Within rigid-ion Morse (force field), MgZn4O5 (P63mc, hexagonal) is found to have a cell volume of 234.3 Å³, a number of formula units Z of 2 and a volume per atom of 11.71 Å³. ScSO (Cmce, orthorhombic) was studied in PBEsol, where its cell volume (Z = 8) equals 329.0 Å³. HfZr2Ga3Al6 (Fmmm, orthorhombic) was studied in MACE-MPA-0 (machine-learned potential), where its cell volume equals 820.5 Å³ and its number of formula units Z equals 4. Within r2SCAN, Ba5AgAu2 (I4/mcm, tetragonal) is found to have a cell volume (Z = 4) of 1270 Å³. BST50 (BaSrTi2O6) (I4mm, tetragonal) was studied in PBE, where its cell volume equals 258.2 Å³ and its number of atoms in the cell equals 20. Ti4CdAg (P4/mmm, tetragonal) was studied in AM05, where its cell volume (Z = 1) equals 102.9 Å³. Au2CaSnSe2Te2 (C2) was studied in rev-vdW-DF2 (remark: doubtful: it relaxed to a cell whose proportions differ from the given one's by over 8%), where its cell volume (16 atoms) equals 484.5 Å³. Fe4Rh5Pd2 (C2/m) was studied in r2SCAN, where its cell volume (Z = 2) equals 303.8 Å³. Ta3SiBi2 (Cm, monoclinic) was studied in r2SCAN+rVV10, where its cell volume (156 atoms) equals 3596 Å³. Within r2SCAN+rVV10, antiperovskite Sr3BiN is found to have a cell volume of 140.5 Å³ and a number of atoms in the cell of 5. Within PBEsol, Ti3B2C2 (R-3m, rhombohedral) is found to have a cell volume (hexagonal axes) of 194.5 Å³ and a number of formula units Z of 3. Within r2SCAN, scandium monocarbide (ScC) (Pnma, orthorhombic) is found to have a cell volume (16 atoms) of 198.9 Å³. Within MACE-MPA-0 (machine-learned potential), VWSi4 (Cmmm) is found to have a cell volume (Z = 2) of 157.9 Å³. Within r2SCAN, Pd3Cd (Pm-3m, cubic) is found to have a cell volume of 63.84 Å³ and a number of formula units Z of 1. Within HSE06, In3Al2P2As3 (Imm2, orthorhombic) is found to have a cell volume of 500.8 Å³, a number of formula units Z of 2 and a volume per atom of 25.04 Å³. VW (Fd-3m, cubic) was studied in r2SCAN, where its cell volume equals 234.0 Å³ and its number of atoms in the cell equals 16. gallium(III) nitride (GaN) (P-6m2, hexagonal) was studied in LDA (remark: doubtful: it relaxed to a cell whose proportions differ from the given one's by over 8%), where its cell volume (4 atoms) equals 50.31 Å³ and its volume per atom equals 12.58 Å³. Ni2Cu2InSn (I4mm, tetragonal) was studied in PBEsol, where its cell volume (Z = 2) equals 173.0 Å³. Within r2SCAN, V3Sb7 (Im-3m, cubic) is found to have a cell volume (Z = 4) of 871.3 Å³. Within HSE06, zirconium monosulfide (ZrS) (P4/nmm, tetragonal) is found to have a cell volume of 70.73 Å³ and a number of formula units Z of 2. CaBi6V4O20 (P-1, triclinic) was studied in HSE06, where its cell volume equals 468.4 Å³ and its number of formula units Z equals 1. ZrSi2 (Cmcm) was studied in PET-OMAD-S (machine-learned potential), where its cell volume (Z = 4) equals 195.6 Å³ and its volume per atom equals 16.30 Å³. Within HSEsol, CuMg2AlTe4 (I-4, tetragonal) is found to have a cell volume (16 atoms) of 477.0 Å³. PbTa2O6 (R-3m) was studied in r2SCANh, where its cell volume (hexagonal axes, Z = 9) equals 1092 Å³ and its volume per atom equals 13.48 Å³. Within PET-OMat-S (machine-learned potential), NaAuS2 (Cmcm, orthorhombic) is found to have a cell volume (16 atoms) of 427.9 Å³. CsYTe2 (R-3m, rhombohedral) was studied in r2SCAN, where its cell volume (hexagonal axes) equals 477.6 Å³ and its number of formula units Z equals 3. Hf3ZrN4 (Imm2, orthorhombic) was studied in MACE-MPA-0 (machine-learned potential), where its cell volume equals 188.9 Å³, its number of formula units Z equals 2 and its volume per atom equals 11.80 Å³. Within SevenNet-0 (machine-learned potential), Pb2ZrTiO6 (P4/mmm) is found to have a cell volume of 138.0 Å³, a number of atoms in the cell of 10 and a volume per atom of 13.80 Å³. Hf4S3Se3Te2 (P3m1, trigonal) was studied in r2SCAN+rVV10, where its cell volume equals 308.7 Å³ and its number of atoms in the cell equals 12. Within r2SCAN, Sc2Ti3TaN6 (C2/m, monoclinic) is found to have a cell volume of 244.3 Å³ and a number of formula units Z of 2. RbNa2Bi (Fm-3m, cubic) was studied in r2SCAN+rVV10, where its cell volume equals 502.1 Å³ and its number of atoms in the cell equals 16. Within PBEsol, Sn3SiGe2 (Imm2) is found to have a cell volume of 335.2 Å³ and a number of formula units Z of 2.